{"compound": "AlBN₂", "space_group": "R3m", "method": "PET-OMAD-S (machine-learned potential)", "cell volume V (hexagonal axes, Z = 3) [Å³]": 98.45, "volume per atom [Å³]": 8.204}
{"compound": "V₂Bi", "space_group": "I4/mmm", "method": "r²SCAN+rVV10", "cell volume V (Z = 4) [Å³]": 241.1}
{"compound": "SrCuTe₂", "space_group": "Cmcm", "method": "DFT-PBEsol", "cell volume V (16 atoms) [Å³]": 497.2}
{"compound": "Tl₂LaLuO₄", "space_group": "P2/m", "method": "r²SCAN+rVV10", "cell volume V [Å³]": 284.8, "number of formula units Z": 2}
{"compound": "rock-salt SnSe", "space_group": "Fm-3m", "method": "DFT-r2SCAN", "cell volume V [Å³]": 217.6, "number of formula units Z": 4}
{"compound": "YB2C2", "space_group": "P4/mbm", "method": "DFT-r2SCAN", "cell volume V (Z = 2) [Å³]": 102.2}
{"compound": "GeTaO₃", "space_group": "C2", "method": "DFT-r2SCAN", "cell volume V (Z = 4) [Å³]": 313.3, "volume per atom [Å³]": 15.67}
{"compound": "In3OCl7", "space_group": "P3m1", "method": "r²SCAN+rVV10", "cell volume V [Å³]": 261.2, "number of atoms in the cell": 11, "volume per atom [Å³]": 23.75}
{"compound": "MgZn2S3", "space_group": "C222", "method": "DFT-PBEsol", "cell volume V [Å³]": 487.1, "number of atoms in the cell": 24}
{"compound": "BeSc₂P₂S", "space_group": "P6̄m2", "method": "DFT-PBE", "cell volume V (Z = 1) [Å³]": 128.5}
{"compound": "AuSb2", "space_group": "Pa-3", "method": "DFT-r2SCAN", "cell volume V [Å³]": 305.8, "number of atoms in the cell": 12}
{"compound": "alpha-SnO", "method": "r²SCAN+rVV10", "cell volume V [Å³]": 68.64, "number of formula units Z": 2}
{"compound": "C16H14N2O4S", "space_group": "P21", "method": "r²SCAN+rVV10", "cell volume V [Å³]": 720.0, "number of formula units Z": 2}
{"compound": "Hf₂Nb₂CN₃", "space_group": "P4mm", "method": "DFT-PBEsol", "cell volume V (Z = 1) [Å³]": 89.04}
{"compound": "LaIrH₆", "space_group": "R3̄m", "method": "DFT-r2SCAN", "cell volume V (hexagonal axes, 24 atoms) [Å³]": 225.4}
{"compound": "Sr₂HfTiO₆", "space_group": "Pmm2", "method": "SevenNet-l3i5+D3(BJ) (machine-learned potential)", "cell volume V (10 atoms) [Å³]": 131.4}